Zr4PtCu (I422, #97)
functional: r2SCAN meta-GGA
cell volume V: 235.7 Å³
number of formula units Z: 2

Heusler Ni2MnSn (Fm-3m)
functional: SevenNet-l3i5 (machine-learned potential)
unit cell volume (Z = 4): 221.3 Å³

LiBiAc2I6 (Cm, #8)
functional: r2SCAN+D4
cell volume V (40 atoms): 1642 Å³

ordered Cs0.75Rb0.25Se3 (P1, #1)
functional: DFT (PBEsol)
volume of the unit cell (16 atoms): 530.5 Å³

TiBi4 (P4/mcc, #124)
functional: r2SCAN+rVV10
unit-cell volume: 292.0 Å³
number of atoms in the cell: 10

fluorite-type barium chloride
functional: PBE+D3(BJ)
unit-cell volume (12 atoms): 387.1 Å³

rocksalt thorium mononitride
functional: r2SCAN meta-GGA
unit cell volume (Z = 4): 138.2 Å³
volume per atom: 17.27 Å³

ordered In0.6Ga0.4N (Imm2, #44)
functional: PET-MAD-S 1.6 (machine-learned potential)
unit cell volume (20 atoms): 275.6 Å³
volume per atom: 13.78 Å³

KH2P (P21/m, #11)
functional: DFT (PBE)
unit cell volume: 168.7 Å³
number of atoms in the cell: 8

Ga4S4TeSe (Cm)
functional: HSE06+D3
volume of the conventional unit cell: 472.4 Å³
number of formula units Z: 2
volume per atom: 23.62 Å³

Sn3PtSe7S (Cm, #8)
functional: PET-OMat-S (machine-learned potential)
unit cell volume: 641.8 Å³
number of formula units Z: 2

delta′-LiAl3 (Pm-3m)
functional: r2SCAN meta-GGA
unit-cell volume (Z = 1): 64.04 Å³
volume per atom: 16.01 Å³